First-principles data

| formula | symmetry | case | experimental value | functional | remark | result |
|---|---|---|---|---|---|---|
| AgFe(CO3)2 | R-3, no. 148 | - | - | r2SCAN+U and HSE06 | - | ε_∞ 3.74; ε_0 − ε_∞ 6.49; optical index n 1.93; refractive index anisotropy (Δn) 0.279; sub-bandgap reflectance 0.101; electronic dipole polarizability 12.4 Å³ per formula unit |
| Ag3ZnIn2 | C2/c, no. 15 | - | - | r²SCAN | - | partial DOS of Ag 4d states at E_F per eV and Ag atom 0.046; partial DOS of Zn 3d states at E_F per eV and Zn atom 0.006; partial DOS of In 5s states at E_F per eV and In atom 0.10; partial DOS of In 5p states at E_F per eV and In atom 0.41 |
| Rb2VCl5Br | I4mm, no. 107 | neutral Vac_Br defect, 36-atom cell | - | HSE | - | electronic DOS in a window of about ±0.4 eV centered on the Fermi energy 0.066 states/eV per atom; electron spin polarization in an energy window around E_F 99.94 %; net spin magnetisation per cell 5 μ_B; largest atomic spin magnetic moment 1.804 μ_B |
| CuVS2 | R3m, no. 160 | - | - | r²SCAN | - | net spin moment 0.00 μB/atom |
| RbSeO3F | Pnma, no. 62 | - | - | r²SCAN | - | per-atom electron population of the occupied Rb(4p) states 6.0; centroid of the occupied Rb 4p PDOS (E_VBM = 0) -7.55 eV; per-atom electron population of the occupied Se(4p) states 1.5; centroid of the occupied Se 4p PDOS (E_VBM = 0) -4.90 eV; per-atom electron population of the occupied O(2p) states 4.8; centroid of the occupied O 2p PDOS (E_VBM = 0) -1.67 eV |
| Hf5VSi4 | P4/m, no. 83 | - | - | r²SCAN | - | incompressibility 151 GPa |
| BaTiS4 | C2/c, no. 15 | - | - | r2SCAN+rVV10 and r2SCAN | - | ⟨ħω_LO⟩ 26 meV |
| Sc8CO4N3 | R-3m, no. 166 | - | - | r²SCAN | - | partial DOS of Sc 3d states at E_F per eV and Sc atom 0.43; partial DOS of C 2p states at E_F per eV and C atom 0.056; partial DOS of O 2p states at E_F per eV and O atom 0.050; partial DOS of N 2p states at E_F per eV and N atom 0.042 |
| vulcanite CuTe | - | - | formation enthalpy = -6 kcal/mol, or -0.13 eV/atom (298 K) | r2SCAN+rVV10 | - | E_form -0.07 eV/atom |
| Mg4SnZnO6 | P-3m1 | - | - | GGA-PBEsol | doubtful | average electronic part of the relative permittivity 6.977; static refractive index n(0) averaged over directions 2.641 |
| ferroelectric orthorhombic ZrO2 (110) contacted by Au (111), fit 2 | - | - | Au on ZrO2: Schottky barrier for electrons = 3.5 eV (ALD film on (100) Si, internal photoemission) | r2SCAN+rVV10 with HSE06 band edges | this method failed a lab check: a barrier's change between two metals on one substrate | Schottky barrier Φ_n 2.57 eV; Schottky barrier Φ_p 2.93 eV |
| LaCu2P2 | P-3m1, no. 164 | - | - | r²SCAN | - | lanthanum electric field gradient (V_zz) -2.70 ×10²¹ V/m²; η_Q(La) 0.00; magnitude of C_Q(La) 13.5 MHz; highest NQR transition frequency for La 2.89 MHz; copper electric field gradient (V_zz) 1.21 ×10²¹ V/m²; η_Q(Cu) 0.00 |
| CaGa2TiO6 | R3 | - | - | GGA-PBEsol | - | lowest optical phonon frequency at Γ (imaginary shown as negative) 145.8 cm-1; average electronic part of the relative permittivity 4.952; static refractive index n(0) averaged over directions 2.225; birefringence Δn (n_e − n_o) -0.084 |
| ScBr2I | Cmcm, no. 63 | - | - | PBE0-1/3 | - | calculated minimum vertical band gap 3.865 eV |
| CrPd5Sb | P4/mmm, no. 123 | - | - | r²SCAN | - | Bader partial charge averaged over Cr sites 0.99 e; Bader partial charge averaged over Pd sites -0.33 e; Bader partial charge averaged over Sb sites 0.66 e |
| Ag2GaAl2 | P2/m, no. 10 | - | - | GGA-PBEsol | - | electronic DOS in a window of about ±0.2 eV centered on the Fermi energy 0.359 states/eV per atom; directionally averaged bare plasma frequency 6.955 eV; orientationally averaged ρλ figure of merit 10.91 10⁻¹⁶ Ω m² |